{"formula": "Sn6V6Gd", "sg": "No. 191", "xc": "DFT-r2SCAN", "heat of formation [eV atom⁻¹]": -0.28}
{"formula": "orthorhombic NbSrO3", "xc": "DFT-r2SCAN", "heat of formation [eV atom⁻¹]": -3.10}
{"formula": "Ga2In2PNAs2", "sg": "No. 6", "xc": "MS1", "heat of formation [eV atom⁻¹]": -0.16}
{"formula": "MnZn4Se5", "sg": "No. 82", "xc": "r2SCAN+rVV10", "heat of formation [eV atom⁻¹]": -0.83}
{"formula": "Ti2GaN", "sg": "P63/mmc", "xc": "RPBE", "heat of formation [eV atom⁻¹]": -1.10}
{"formula": "Cu2Si", "sg": "No. 71", "xc": "PET-OMat-S (machine-learned potential)", "heat of formation [eV atom⁻¹]": 0.01}
{"formula": "half-Heusler MnPtSn", "sg": "F-43m", "xc": "revPBE", "heat of formation [eV atom⁻¹]": -0.35}
{"formula": "Ag3Hg2", "sg": "No. 12", "xc": "DFT-r2SCAN", "heat of formation [eV atom⁻¹]": 0.03}
{"formula": "CsSb4O6Cl", "sg": "No. 191", "xc": "DFT-r2SCAN", "heat of formation [eV atom⁻¹]": -1.49}
{"formula": "Tl2HfF6", "sg": "P-3m1", "xc": "DFT-r2SCAN", "heat of formation [eV atom⁻¹]": -3.17}
{"formula": "MnZn2O4", "sg": "No. 74", "xc": "r2SCAN+U+rVV10", "heat of formation [eV atom⁻¹]": -1.78}
{"formula": "ordered ZrPtSi0.5Ge0.5", "sg": "No. 31", "xc": "DFT (LDA)", "remark": "doubtful: it includes the strain energy of another functional's geometry", "heat of formation [eV atom⁻¹]": -1.14}